NbWV2Ge2 (P4mm)
functional: PBEsol+DMFT
electronic heat capacity coefficient γ: 14.034 mJ/(mol K²)

Ag2BiTe3 (P21/m)
functional: r²SCAN+rVV10
energy above hull: 122 meV/atom
cohesive energy: 2.76 eV/atom
states at Fermi level: 0.43 per eV per atom
unenhanced Sommerfeld coefficient: 6.06 mJ/(mol K²)
density: 7.59 g/cm³
formation energy with spin-orbit coupling: -0.004 eV/atom

Cs4CuP2 (R-3m)
functional: r²SCAN+rVV10
energy above hull: 54 meV/atom
cohesive energy: 2.43 eV/atom
states at Fermi level: 0.87 per eV per atom
unenhanced Sommerfeld coefficient: 14.42 mJ/(mol K²)
density: 3.84 g/cm³

CaCoGe2Ni (I-4m2), (001) plane strained biaxially by -3%
functional: PBEsol+DMFT
electronic heat capacity coefficient γ: 12.095 mJ/(mol K²)

FeNi4Zn3 (P4/mmm)
functional: DFT (r2SCAN)
energy above hull: 18 meV/atom
cohesive energy: 3.66 eV/atom
states at Fermi level: 0.43 per eV per atom
unenhanced Sommerfeld coefficient: 8.16 mJ/(mol K²)
density: 8.75 g/cm³

Rb2LaThS4 (P2/m)
functional: r²SCAN+rVV10
energy above hull: 39 meV/atom
cohesive energy: 5.12 eV/atom
states at Fermi level: 0.53 per eV per atom
unenhanced Sommerfeld coefficient: 10.00 mJ/(mol K²)
density: 4.76 g/cm³
formation energy with spin-orbit coupling: -2.048 eV/atom

CrTa3 (P4/mmm)
functional: PBEsol+DMFT
electronic heat capacity coefficient γ: 14.236 mJ/(mol K²)

Hf5N6Sc (C2/m)
functional: DFT (r2SCAN)
energy above hull: 14 meV/atom
cohesive energy: 7.35 eV/atom
states at Fermi level: 0.28 per eV per atom
unenhanced Sommerfeld coefficient: 7.9 mJ/(mol K²)
density: 12.26 g/cm³
formation energy with spin-orbit coupling: -1.963 eV/atom

AuPtTi2 (P4/mmm)
functional: DFT (r2SCAN)
energy above hull: 42 meV/atom
cohesive energy: 5.32 eV/atom
states at Fermi level: 0.72 per eV per atom
unenhanced Sommerfeld coefficient: 6.76 mJ/(mol K²)
density: 12.58 g/cm³
formation energy with spin-orbit coupling: -0.717 eV/atom

GeNb (Cmcm)
functional: DFT (r2SCAN)
energy above hull: 74 meV/atom
cohesive energy: 5.54 eV/atom
states at Fermi level: 0.41 per eV per atom
unenhanced Sommerfeld coefficient: 1.92 mJ/(mol K²)
density: 7.94 g/cm³

CMn3P (Cmcm)
functional: DFT (r2SCAN)
energy above hull: 48 meV/atom
cohesive energy: 4.44 eV/atom
states at Fermi level: 0.42 per eV per atom
unenhanced Sommerfeld coefficient: 4.90 mJ/(mol K²)
density: 6.28 g/cm³

Zr4AlSn (I422)
functional: DFT (r2SCAN)
energy above hull: 44 meV/atom
cohesive energy: 5.39 eV/atom
states at Fermi level: 0.78 per eV per atom
unenhanced Sommerfeld coefficient: 10.98 mJ/(mol K²)
density: 6.44 g/cm³
formation energy with spin-orbit coupling: -0.456 eV/atom

MoPt3 (Pmmm)
functional: PBEsol+DMFT
electronic heat capacity coefficient γ: 7.120 mJ/(mol K²)

NpRbTe3Tl (P21/m)
functional: r²SCAN+rVV10
energy above hull: 76 meV/atom
cohesive energy: 3.58 eV/atom
states at Fermi level: 0.25 per eV per atom
unenhanced Sommerfeld coefficient: 3.54 mJ/(mol K²)
density: 6.73 g/cm³
formation energy with spin-orbit coupling: -0.940 eV/atom

ordered Zr0.5Ti0.5As (P-3m1)
functional: DFT (r2SCAN)
energy above hull: 14 meV/atom
cohesive energy: 5.21 eV/atom
states at Fermi level: 0.41 per eV per atom
unenhanced Sommerfeld coefficient: 1.94 mJ/(mol K²)
density: 6.35 g/cm³

body-centered cubic vanadium metal (V)
functional: PBEsol+DMFT
electronic heat capacity coefficient γ: 5.553 mJ/(mol K²)
experiment: Sommerfeld coefficient 9.82 mJ/(mol K²)

S6Sc3Y (P21/m)
functional: DFT (r2SCAN)
vibrational entropy (50 K): 15 J/(mol K)
vibrational entropy (100 K): 67 J/(mol K)
vibrational entropy (200 K): 181 J/(mol K)
vibrational entropy (298 K): 266 J/(mol K)
vibrational entropy (600 K): 431 J/(mol K)
vibrational entropy (1000 K): 557 J/(mol K)

Mo2Si (P-62m)
functional: PBEsol+DMFT
electronic heat capacity coefficient γ: 4.512 mJ/(mol K²)

Ga4MgY (P-6m2)
functional: DFT (r2SCAN)
energy above hull: 22 meV/atom
cohesive energy: 3.30 eV/atom
states at Fermi level: 0.26 per eV per atom
unenhanced Sommerfeld coefficient: 3.72 mJ/(mol K²)
density: 5.72 g/cm³

Mn4SiV3 (R-3m), under uniaxial strain of -2% in the [1-100] direction
functional: PBEsol+DMFT
electronic heat capacity coefficient γ: 25.648 mJ/(mol K²)

Al3Pt2Y (P6/mmm)
functional: DFT (r2SCAN)
energy above hull: 22 meV/atom
cohesive energy: 5.49 eV/atom
states at Fermi level: 0.33 per eV per atom
unenhanced Sommerfeld coefficient: 4.68 mJ/(mol K²)
density: 8.81 g/cm³
formation energy with spin-orbit coupling: -1.103 eV/atom
experiment: Al3Pt2Y (Al3Pt2Y type, Cmmm): density 8.93 g/cm³ (single crystal, X-ray density, single-crystal XRD)

orthorhombic indium(II) sulfide (InS)
functional: PET-OMAD-S (machine-learned potential)
mean linear thermal expansion coefficient at 300 K: 15.09 10⁻⁶/K
mean Grüneisen parameter at 300 K: 0.667
heat capacity at constant pressure at 300 K: 47.00 J/(mol K)
entropy at 298.15 K: 71.32 J/(mol K)
experiment: heat capacity 48.1 J/(mol K) (298 K), standard entropy 67 J/(mol K) (298.15 K)

Ag6NbCl12 (R-3)
functional: r²SCAN+rVV10
energy above hull: 30 meV/atom
cohesive energy: 3.11 eV/atom
states at Fermi level: 0.47 per eV per atom
unenhanced Sommerfeld coefficient: 20.9 mJ/(mol K²)
density: 4.36 g/cm³

D8m Cr5Si3
functional: DFT (r2SCAN)
isochoric heat capacity (50 K): 15.2 J/(mol K)
isochoric heat capacity (100 K): 72.0 J/(mol K)
isochoric heat capacity (200 K): 144.0 J/(mol K)
isochoric heat capacity (298 K): 170.4 J/(mol K)
isochoric heat capacity (600 K): 192.0 J/(mol K)
isochoric heat capacity (1000 K): 196.8 J/(mol K)
experiment: heat capacity 184.5 J/(mol K) (298.15 K)

arsenolamprite (arsenic) (As)
functional: r²SCAN+rVV10
energy above hull: 0.0 meV/atom
cohesive energy: 3.06 eV/atom
states at Fermi level: 0.005 per eV per atom
unenhanced Sommerfeld coefficient: 0.012 mJ/(mol K²)
density: 5.28 g/cm³
experiment: density 5.577 g/cm³ (arsenolamprite, X-ray density); As (R-3m): cohesive energy 302.5 kJ/mol (atomisation enthalpy), Sommerfeld coefficient 0.194 mJ/(mol K²)

NbW, film, in (111) orientation,, thickness t ≈ 7 Å
functional: PBEsol+DMFT
electronic heat capacity coefficient γ: 4.992 mJ/(mol K²)

K2Fe(SO4)2·2H2O (P-1)
functional: r²SCAN+U
vibrational entropy (50 K): 32 J/(mol K)
vibrational entropy (100 K): 106 J/(mol K)
vibrational entropy (200 K): 239 J/(mol K)
vibrational entropy (298 K): 344 J/(mol K)
vibrational entropy (600 K): 580 J/(mol K)
vibrational entropy (1000 K): 783 J/(mol K)

MgRuPdIn (F-43m)
functional: PBEsol+DMFT
electronic heat capacity coefficient γ: 5.304 mJ/(mol K²)

LiTlHPO3 (C2)
functional: r²SCAN+rVV10
isochoric heat capacity (50 K): 36.4 J/(mol K)
isochoric heat capacity (100 K): 60.2 J/(mol K)
isochoric heat capacity (200 K): 91.0 J/(mol K)
isochoric heat capacity (298 K): 111.3 J/(mol K)
isochoric heat capacity (600 K): 144.9 J/(mol K)
isochoric heat capacity (1000 K): 160.3 J/(mol K)

NiPtTe10 (C2/m), +1% biaxial strain in the (001) plane
functional: PBEsol+DMFT
electronic heat capacity coefficient γ: 14.65 mJ/(mol K²)

L12 NdPt3
functional: DFT (r2SCAN)
remark: 4f levels left out
energy above hull: 77 meV/atom
states at Fermi level: 0.66 per eV per atom
unenhanced Sommerfeld coefficient: 6.20 mJ/(mol K²)
density: 16.65 g/cm³
formation energy with spin-orbit coupling: -0.874 eV/atom

AgCo3Ni2 (P-6m2), (11-20) face, 3.8 Å slab
functional: PBEsol+DMFT
electronic heat capacity coefficient γ: 211.74 mJ/(mol K²)